Computed values

According to r2SCAN+rVV10, Ta2W6HgBi (P4/nmm) has a unit cell volume of 374.0 Å³ and a number of formula units Z of 2.
According to GGA-PBEsol, YAg5Al2 (I4/mmm) has a unit cell volume of 283.7 Å³ and a number of atoms in the cell of 16.
According to r²SCAN, Li4Zn2GaNbS8 (P-42m) has a cell volume of 329.9 Å³ and a number of atoms in the cell of 16.
According to r2SCAN+rVV10, K2NaInSb2 (Cmce) has a cell volume V (Z = 8) of 1597 Å³.
According to r2SCAN+rVV10, C13H14N2O3 (P21) has a unit-cell volume (64 atoms) of 599.0 Å³.
At the BEEF-vdW level, AuAgIn (F-43m) shows a unit cell volume of 288.7 Å³ and a number of formula units Z of 4.
According to PET-OMAD-S (machine-learned potential), GaAl2N3 (P3m1) has a cell volume V of 64.74 Å³ and a number of formula units Z of 1.
According to GGA-PBEsol, Hf6NiSb2 (P-62m) has a conventional cell volume (9 atoms) of 180.2 Å³.
At the r²SCAN level, NbOsSi (Pnma) shows a unit cell volume (12 atoms) of 178.9 Å³.
At the PET-MAD-S 1.6 (machine-learned potential) level, CdZnS2 (R3m) shows a unit cell volume (hexagonal axes) of 268.4 Å³, a number of formula units Z of 3 and a volume per atom of 22.37 Å³.
At the revTPSS level, pyrite-type palladium disulfide shows a cell volume (Z = 4) of 205.9 Å³.
According to r²SCAN, BaPdLi2 (R-3m) has a unit-cell volume (hexagonal axes, 12 atoms) of 305.1 Å³.